DFT results

PET-OMAD-S (machine-learned potential) gives Al3Ga2Sb2As3 (Cm) (-0.5% biaxial strain in the (001) plane) a lowest optical-branch frequency at the BZ center (negative for an imaginary mode) of 51.89 cm-1.
r2SCAN meta-GGA gives ZrNi2Cu3 (P6/mmm) a lowest optical-branch frequency at the BZ center (negative for an imaginary mode) of 55.19 cm-1.
PET-OMAD-S+D3(BJ) (machine-learned potential) predicts that Sb2SnSe5 (P1) has a lowest optical-branch frequency at the BZ center (negative for an imaginary mode) of 34.53 cm-1.
GGA-PBEsol predicts that TiNbNi2Zn2 (P-3m1) (at 5 GPa) has a lowest optical-branch frequency at the BZ center (negative for an imaginary mode) of 106.2 cm-1.
r2SCAN meta-GGA gives KB2BiO6 (R-3) a lowest optical-branch frequency at the BZ center (negative for an imaginary mode) of 111.2 cm-1, a ⟨ε∞⟩ of 3.462, a n∞ (orientational average) of 1.861 and a birefringence Δn (ne − no) of -0.394.
Stillinger-Weber (force field) gives Hg4ZnSeTe4 (I-4m2) a lowest optical-branch frequency at the BZ center (negative for an imaginary mode) of 30.24 cm-1.
BLYP gives ScO2 (C2/m) (under uniaxial strain of +1.5% in the [100] direction) a lowest optical-branch frequency at the BZ center (negative for an imaginary mode) of 184.6 cm-1.
HSE06 hybrid DFT predicts that SrCuGe (I41md) has a lowest optical-branch frequency at the BZ center (negative for an imaginary mode) of 86.87 cm-1.
PET-OMat-S (machine-learned potential) predicts that Ba2CoAu (R3m) has a lowest optical-branch frequency at the BZ center (negative for an imaginary mode) of 49.29 cm-1.
rVV10 predicts that Sb2S3 (P21/c) has a lowest optical-branch frequency at the BZ center (negative for an imaginary mode) of 25.50 cm-1.
r2SCAN meta-GGA gives Ti4ZrC4 (I4/m) a lowest optical-branch frequency at the BZ center (negative for an imaginary mode) of 184.9 cm-1.
GGA-PBEsol gives Ti2TaCu3 (Pmmm) a lowest optical-branch frequency at the BZ center (negative for an imaginary mode) of 74.51 cm-1, a total EPC strength λ of 0.754 and a 300 K electron mean free path of 2.893 nm.
GGA-PBEsol predicts that Y2Zr2GeSi (P4mm) has a lowest optical-branch frequency at the BZ center (negative for an imaginary mode) of 105.3 cm-1, a basal-plane resistivity due to electron-phonon scattering at 300 K of 46.15 micro-ohm cm, a ρph(300 K) along c of 103.1 micro-ohm cm, a total EPC strength λ of 0.455 and a 300 K electron mean free path of 3.213 nm.
HSE06 hybrid DFT gives La2AsTe (R-3m) (+1% biaxial (11-20) strain at constant perpendicular cell length) a lowest optical-branch frequency at the BZ center (negative for an imaginary mode) of 94.08 cm-1.
r2SCAN meta-GGA gives Bi2S3 (P21/m) (in the Bi2Se3 lattice) a lowest optical-branch frequency at the BZ center (negative for an imaginary mode) of 22.18 cm-1.
HSE06 hybrid DFT gives TaRhCoZn (I-4m2) (at 20 GPa) a lowest optical-branch frequency at the BZ center (negative for an imaginary mode) of 170.7 cm-1.
GGA-PBEsol gives RbNa2P (Pmmn) a lowest optical-branch frequency at the BZ center (negative for an imaginary mode) of 48.05 cm-1.
GGA-PBEsol predicts that HfTa2CN2 (Immm) (remark: doubtful: two programs disagree under PBEsol) has a lowest optical-branch frequency at the BZ center (negative for an imaginary mode) of 89.33 cm-1.
r2SCAN meta-GGA predicts that ZrAlGa2 (P4/mmm) has a lowest optical-branch frequency at the BZ center (negative for an imaginary mode) of 117.7 cm-1.
r2SCAN+rVV10 predicts that Ge2BiSbSe5 (R3m) has a lowest optical-branch frequency at the BZ center (negative for an imaginary mode) of 27.22 cm-1.
GGA-PBEsol gives Hg2Zn2Se3Te (Cm) ((001) biaxial strain, ε = +1.2%) a lowest optical-branch frequency at the BZ center (negative for an imaginary mode) of 23.96 cm-1.
r2SCAN meta-GGA predicts that BeGeAs2 (I-42d) has a lowest optical-branch frequency at the BZ center (negative for an imaginary mode) of 106.2 cm-1, an orientation-averaged phonon thermal conductivity at 300 K of 44.74 W/(m K), a lattice thermal conductivity perpendicular to the c axis at 300 K of 44.35 W/(m K), a κL,c(300 K) of 45.51 W/(m K) and a κl,avg (300 K, no isotope scattering) of 47.50 W/(m K).
PET-OMat-S (machine-learned potential) predicts that Lu2O2Te (P-3m1) ((10-10) biaxial strain, ε = +0.5%) has a lowest optical-branch frequency at the BZ center (negative for an imaginary mode) of 96.02 cm-1.
r2SCAN meta-GGA gives CaZnOS (P63mc) (+0.75% uniaxial strain along [11-20]) a lowest optical-branch frequency at the BZ center (negative for an imaginary mode) of 69.37 cm-1, a ⟨ε∞⟩ of 4.440 and a n∞ (orientational average) of 2.107.
PBEsol+D3 gives γ-H4NBr (under uniaxial strain of +0.75% in the [100] direction) a lowest optical-branch frequency at the BZ center (negative for an imaginary mode) of 77.88 cm-1.
HSE06 hybrid DFT gives MgInAl (Imma) a lowest optical-branch frequency at the BZ center (negative for an imaginary mode) of -60.47 cm-1.
SevenNet-l3i5 (machine-learned potential) gives Nb2TiSiC4 (P3m1) (uniaxially strained by +2.4% along [11-20], zero transverse strain) a lowest optical-branch frequency at the BZ center (negative for an imaginary mode) of 87.40 cm-1.
HSE06 hybrid DFT gives Ta2Al (P63/mmc) a lowest optical-branch frequency at the BZ center (negative for an imaginary mode) of 54.83 cm-1.
GGA-PBEsol gives Sr2HfBiO6 (P21/c) a lowest optical-branch frequency at the BZ center (negative for an imaginary mode) of 71.75 cm-1.
MACE-MPA-0 (machine-learned potential) predicts that MnAu4Mg3 (I4/mmm) has a lowest optical-branch frequency at the BZ center (negative for an imaginary mode) of 48.94 cm-1.
PET-OMat-S+D3(BJ) (machine-learned potential) predicts that CsKTe (F-43m) has a lowest optical-branch frequency at the BZ center (negative for an imaginary mode) of 79.23 cm-1.
PET-MAD-S 1.6+D3(BJ) (machine-learned potential) gives NaIH6 (R-3m) (remark: doubtful: it relaxed to a cell whose proportions differ from the given one's by over 8%) a lowest optical-branch frequency at the BZ center (negative for an imaginary mode) of -339.4 cm-1.